Ag<sub>2</sub>GaInSe<sub>4</sub> (space group I-4), point defect In<sub>Ag</sub>, crystallographic site 2a located at 0, 0, 0; hybrid DFT (HSE06) (remark: further charges may be stable); transition level above valence band (+2/+1) 1.14 eV; transition level below conduction band (+2/+1) 0.05 eV; transition level above valence band (+1/0) 1.17 eV; transition level below conduction band (+1/0) 0.01 eV
BeCdGe<sub>2</sub>P<sub>4</sub> (space group I-4), point defect V<sub>Cd</sub>; r²SCAN with HSE06 band edges (remark: further charges may be stable); transition level above valence band (+1/0) 0.52 eV; transition level below conduction band (+1/0) 1.19 eV; transition level above valence band (0/-2) 0.64 eV; transition level below conduction band (0/-2) 1.07 eV